Simulation summary

With PBE, we obtain for rhombohedral Sb [R-3m] (-1% biaxial strain in the (0001) plane) a lowest optical phonon at the zone centre (negative if imaginary) of 111.5 cm⁻¹.
Calculations on ordered Sc0.5In0.5N [P4/mmm] with PBEsol yield a lowest optical phonon at the zone centre (negative if imaginary) of 149.7 cm⁻¹.